First-principles data

- Al₄RhSrSi₂ [P4/mmm]: PBEsol volume of the unit cell (Z = 1) 145.0 Å³